DFT results

r2SCAN+rVV10 run on cubic aluminum phosphide (110) covered by bct indium(001) (remark: this method failed a lab check: work of separation) finished: work of separation = 0.86 J/m2
r2SCAN+U run on AgFe2F8 (C2/m) finished: Néel temperature = 173 K, TMF = 376 K, θCW = -194 K, spin wave (SW) bandwidth WSW = 221 meV, maximum magnon propagation speed = 11 km s⁻¹, lowest magnon velocity = 4.0 km s⁻¹
DFT-r2SCAN run on tetragonal Mg4CdS5 (I-4m2) (remark: signs depend on the cell's orientation) finished: linear electrooptic coefficient r51 (electronic only) = 0.80 pm/V, linear electrooptic coefficient r13 (electronic only) = 0.79 pm/V
r2SCAN+rVV10 run on monoclinic Rb3Y2ScS6 (C2/m) finished: stiffness matrix element C44 = 31.3 GPa, stiffness matrix element C55 = 31.3 GPa, stiffness matrix element C66 = 34.7 GPa, stiffness matrix element C15 = -11.6 GPa, stiffness matrix element C25 = 11.6 GPa, stiffness matrix element C35 = 0.0 GPa
r2SCAN+U run on trigonal SrMn2F6 (P-31m) finished: calculated density = 3.76 g cm⁻³, energy above the convex hull of competing phases = 37 meV/atom
DFT-r2SCAN run on cubic AgPd2S4 (Fd-3m) finished: volume-normalized absorption cross section of a small nanosphere in water (400–700 nm) = 16 μm²/μm³, volume-normalized absorption cross section of a small nanosphere in water (700–1350 nm) = 5.3 μm²/μm³
DFT-HSE06 run on half-Heusler LiZnAs (F-43m), (110) surface, 4.2 Å film finished: VBM depth below vacuum = 4.54 eV
DFT-r2SCAN run on orthorhombic Pt2CuGe (Fmmm) finished: minimum Cu–Ge interatomic distance = 2.52 Å, minimum Pt–Ge interatomic distance = 2.54 Å
r2SCAN+rVV10 run on orthorhombic CsSmSiS4 (P212121), temperature: 300 K finished: median group velocity of heat-carrying phonons along the direction of lowest thermal conductivity = 1.1 km s⁻¹, median lifetime of heat-carrying phonons along the direction of lowest thermal conductivity = 14 ps
DFT-r2SCAN run on Sm3Co2Ge4 (C2/m) finished: principal EFG component Vzz at the Co site = 4.76 ×10²¹ V/m², (Vxx − Vyy)/Vzz at the Co site = 0.80, abs(CQ) for Co = 48.3 MHz, highest NQR transition frequency for Co = 9.66 MHz
DFT-r2SCAN run on cubic KAg3TiSe4 (P-43m) finished: calculated density = 4.608 g cm⁻³, avg. NN distance rNN = 2.582 Å, unit cell dimension a = 6.397 Å, avg. NN distance at the Ti site (4 neighbors) = 2.420 Å
r2SCAN+rVV10 run on hexagonal aluminum nitride (10-10) covered by rutile-type iridium oxide (110) finished: minimum interfacial distance = 1.49 Å, interfacial dipole = 1.23 eV
DFT-r2SCAN run on orthorhombic Ni2Ge3 (Pnma) finished: interband contribution to ε2 at 0.5 eV = 73, interband contribution to ε2 at 0.75 eV = 50, interband contribution to ε2 at 1 eV = 46, interband contribution to ε2 at 1.25 eV = 34, interband contribution to ε2 at 1.5 eV = 32, interband contribution to ε2 at 2 eV = 25
DFT-r2SCAN run on BaCaGa4O8 (Imm2) (remark: signs depend on the cell's orientation) finished: piezoelectric strain constant d15 = 6.7 pC/N, piezoelectric strain constant d24 = -0.6 pC/N, piezoelectric strain constant d31 = 3.4 pC/N, piezoelectric strain constant d32 = 3.9 pC/N, piezoelectric strain constant d33 = -10.6 pC/N
DFT-r2SCAN run on orthorhombic Sr2MnAs2 (Cmc21) finished: Néel temperature = 66 K, TMF = 223 K, θCW = -279 K, spin wave (SW) bandwidth WSW = 24 meV, maximum magnon propagation speed = 13 km s⁻¹
DFT-r2SCAN run on cubic Sc6Rh7Al16 (Fm-3m) finished: Fermi velocity vF (rms) = 0.28 ×10⁶ m/s, logarithmic average phonon frequency ω_log = 15 meV, coupling-weighted RMS phonon energy = 21 meV, electron-phonon coupling constant λ times mean square phonon energy = 170 meV², phonon energy ħω where cumulative λ(ω) reaches λ/2 = 15 meV, maximum phonon energy = 49 meV
DFT-r2SCAN run on La3WC3 (Cmcm) finished: number of 5d electrons per lanthanum atom in filled states = 1.9, number of 4f electrons per lanthanum atom in filled states = 0.2, EF-referenced center of mass of the occupied La 4f partial DOS = -2.06 eV, number of 5d electrons per tungsten atom in filled states = 4.6, number of 2p electrons per carbon atom in filled states = 3.2, EF-referenced center of mass of the occupied C 2p partial DOS = -2.37 eV
r2SCAN+DMFT at 600 K with a fixed double counting run on tetragonal Nb4MoMn (P4/mmm), double counting: fixed, bands: r2scan, kelvin: 600 (remark: with mostly assumed scattering) finished: κel (DMFT, PM phase, T = 600 K) = 79.7 W/mK
r2SCAN with HSE06 band edges run on zinc blende ZnS (F-43m), carbon substitutional on sulfur (C(S)) finished: (0/1+) thermodynamic transition level above the valence band edge = 0.45 eV, (0/1+) thermodynamic transition level below the conduction band edge = 2.92 eV
GW (G₀W₀@r2SCAN) run on FeRu3Ga12 (Amm2), +3.6% biaxial strain in the (001) plane, other dimensions held finished: calculated Eg^dir = 0.641 eV
r2SCAN+rVV10 run on orthorhombic Ba2TiSe3S (Immm) finished: solar absorptivity of the opaque material = 66 %, visible light transmittance of a 10 nm film = 44 %, energy width ΔE of the hyperbolic window = 0.00 eV, average interband ε₂ between 800 and 2500 nm = 4.1
DFT-r2SCAN run on tetragonal Mg2Au3Zn (P4/mmm) finished: average Bader volume per Mg atom = 5.6 Å^3, average Bader volume per Au atom = 26.0 Å^3, average Bader volume per Zn atom = 11.8 Å^3
r2SCAN+rVV10 run on Sr2Pd3PtBi4 (P-4m2) finished: interband contribution to ε2 at 3 eV = 8.4, interband contribution to ε2 at 5 eV = 7.6
DFT-r2SCAN run on orthorhombic CaRuIn4 (Cmcm) finished: unscreened Drude plasma energy = 4.13 eV, lowest principal unscreened plasma frequency = 3.46 eV, energy of the lowest-lying plasmon = 12.00 eV, −ε′/ε″ (633 nm) = 0.39, solar absorptivity of the opaque material = 34 %, visible light transmittance of a 10 nm film = 25 %